Calculations on RbBiS2 (space group R-3m) with GGA-PBE yield a magnetic moment of 0.00 μB per formula unit.
Calculations on ZrS (space group P63/mmc) with r2SCAN+rVV10 yield a net moment per formula unit of 0.00 μB.
Calculations on CaLaNiO4 (space group P4/mmm) with r²SCAN (remark: the magnetic order is undecided) yield a net moment of 1.00 μB/formula unit.
Calculations on MgPt2Zn (space group I4/mmm) with r²SCAN yield a total spin moment of 0.00 μB/formula unit.
With r²SCAN, we obtain for Ag5Fe3In2S10 (space group Pm) a magnetic moment of 0.00 μB per formula unit.
Calculations on Y7MnSc4N12 (space group Cm) with r2SCANh yield a magnetic moment per formula unit of 0.00 μB.
Calculations on Li3Nb2VO6 (space group Cmcm) with r²SCAN yield a total magnetic moment of 0.00 μB/formula unit.
With r2SCAN+D4, we obtain for P2S18 (space group C2) a net magnetic moment of 0.00 μB per formula unit.
With r2SCAN+U, we obtain for CsFePdF6 (space group Pmmm) a magnetic moment of 0.00 μB per formula unit.
With r²SCAN, we obtain for Ti2CO (space group I41/amd) a net moment per formula unit of 0.00 μB.
Calculations on CaNi4O8 (space group R-3m) with revPBE (remark: other calculations of this phase find no net moment) yield a total magnetic moment of 1.77 μB/formula unit.
With rev-vdW-DF2, we obtain for V3SnSe8 (space group P-3m1) (remark: another spin order may be lower) a net magnetic moment of 2.99 μB/formula unit.
With r²SCAN, we obtain for Sr3Fe2SnO9 (space group P-3m1) a total magnetic moment of 8.00 μB/formula unit.
With GGA-PBE, we obtain for FeOCl·2H2O (space group P21) a magnetic moment of 0.00 μB per formula unit.
Calculations on MgTi2NH (space group P3m1) with r²SCAN yield a total magnetic moment of 0.00 μB per formula unit.
Calculations on FeCoPtNi (space group Pmmm) with LDA yield a magnetic moment of 5.44 μB per formula unit.